First-principles data

LiTlRuBr$_6$ (P312, No. 149) by r2SCAN+rVV10 shifted to the HSE06 gap → calculated onset above band gap 0.00 eV, onset of direct absorption at 10 per μm 1.10 eV, direct absorption at 589 nm 15 per μm, efficiency of an ideal solar cell 0.5 μm thick by direct absorption 31.8 %
NaMnP$_2$O$_7$ (P2$_1$, No. 4) by r2SCAN+U shifted to the HSE06 gap → refractive index at 589 nm (at 9° from c) 1.69, refractive index at 589 nm (along b) 1.77, refractive index at 589 nm (nearly perpendicular to the bc plane) 1.79
CaCo (R-3m) by r2SCAN+rVV10 → magnetic moment 0.00 μB/atom
Fe2W2O9 (Cmc21) by DFT-HSE06 → magnetic moment 0.00 μB/atom
BaSrPd$_2$Al$_4$ (Amm2, No. 38) by DFT-PBEsol → volume 22.8 Å³/atom
Ge$_3$C (Imm2, No. 44) by PET-OMat-S (machine-learned potential) → elastic Debye temperature 271.9 K
Mg2NiF6 (P42/mnm) by r2SCAN+U → energy above hull 2 meV/atom, density 3.73 g/cm³
Na3V(CO3)(PO4) (P21/m) by r2SCAN+U → electrons per atom (filled shells, O 2p) 5.0, band centre from the valence band top (filled shells, O 2p) -5.61 eV
TaCuAu (P-6m2) by DFT-r2SCAN → mean Bader basin volume (Ta) 14.3 Å³, mean Bader basin volume (Cu) 12.8 Å³, mean Bader basin volume (Au) 18.9 Å³
Ti2TaMo2 (R-3m) by DFT-r2SCAN → interband ε2 (0.5 eV) 123, interband ε2 (0.75 eV) 68, interband ε2 (1 eV) 42, interband ε2 (1.25 eV) 34, interband ε2 (1.5 eV) 31, interband ε2 (2 eV) 22
KLiPu$_2$Te$_4$ (Cmcm, No. 63) by r2SCAN+rVV10 → quadrupole coupling size (Li) 0.044 MHz, highest NQR line (Li) 0.024 MHz
Sc$_3$BiAs$_2$ (P$\bar{3}$m1, No. 164), spin-orbit: if heavy by the Boltzmann equation for a metal (r2SCAN, scaled by Ziman's formula, with PBEsol's spin-orbit correction) → phonon-limited resistivity at 77 K by Ziman's formula in r2SCAN, with any correction for spin-orbit coupling 5.37 μΩ cm
Mn2TiGa (Fm-3m) by DFT-r2SCAN → shear modulus 57.3 GPa, Young's modulus 141 GPa, Poisson ratio 0.23, density 6.63 g/cm³, hydrostatic bulk modulus 85.9 GPa, universal anisotropy index 1.8
La$_3$SiSb (Cmmm, No. 65) by r2SCAN+rVV10 → states at the Fermi level per eV per atom of its element (La 5d) 0.58, states at the Fermi level per eV per atom of its element (La 4f) 0.044, states at the Fermi level per eV per atom of its element (Si 3p) 0.12, states at the Fermi level per eV per atom of its element (Sb 5s) 0.004, states at the Fermi level per eV per atom of its element (Sb 5p) 0.049
AcBr3 (P63/m), at 300 K by r2SCAN+rVV10 → lattice thermal conductivity (a) 1.3 W/(m K), lattice thermal conductivity (b) 1.3 W/(m K), lattice thermal conductivity (c) 2.3 W/(m K)
Sc6As3P2Se (C2/m) by DFT-r2SCAN → mean Bader basin volume (Sc) 10.9 Å³, mean Bader basin volume (As) 29.4 Å³, mean Bader basin volume (P) 28.3 Å³, mean Bader basin volume (Se) 28.6 Å³
AgMgCrF6 (P-31c) by r2SCAN+SOC → magnetic anisotropy constant 0.041 MJ/m³, magnetic anisotropy energy 0.031 meV per magnetic atom, spin magnetisation 0.29 T
Rb$_4$HCl$_2$Br (P2/m, No. 10) by PBEsol+D3(BJ) → lowest optical phonon at the zone centre (negative if imaginary) 34.14 cm⁻¹
GdAu$_2$Si$_2$ (I4/mmm, No. 139) by DFT-r2SCAN → states at the Fermi level per eV per atom of its element (Gd 5d) 0.35, states at the Fermi level per eV per atom of its element (Gd 4f) 0.066, states at the Fermi level per eV per atom of its element (Au 5d) 0.072, states at the Fermi level per eV per atom of its element (Si 3p) 0.21
YNiIn$_5$ (P4/mmm, No. 123) by PET-OMat-S (machine-learned potential) → shear modulus (Hill average) 28.02 GPa, Young's modulus (Hill average) 72.84 GPa, elastic constant C11 99.52 GPa, elastic constant C12 31.84 GPa, elastic constant C13 44.09 GPa, elastic constant C33 109.4 GPa
Y$_5$Ge$_2$Bi (I4/mcm, No. 140) by DFT-r2SCAN → magnetic moment 0.24 μB/atom
Y$_4$Au$_3$Li (P4/mmm, No. 123) by PET-MAD-S 1.6 (machine-learned potential) → lowest optical phonon at the zone centre (negative if imaginary) 37.36 cm⁻¹
AgCuSe$_3$ (C2/c, No. 15) by DFT-r2SCAN → plasma frequency 2.02 eV, rms Fermi velocity 3.09 ×10⁵ m/s, resistivity times mean free path 39.6 ×10⁻¹⁶ Ω m², lowest plasma frequency 1.68 eV, highest plasma frequency 2.34 eV, resistivity times mean free path along best axis 32.1 ×10⁻¹⁶ Ω m²
ferroelectric orthorhombic HfO$_2$ by DFT-r2SCAN → compliances at 0 K (S11) 3.18 1/TPa, compliances at 0 K (S22) 2.96 1/TPa, compliances at 0 K (S33) 2.81 1/TPa, compliances at 0 K (S12) -0.91 1/TPa, compliances at 0 K (S13) -0.53 1/TPa, compliances at 0 K (S23) -0.72 1/TPa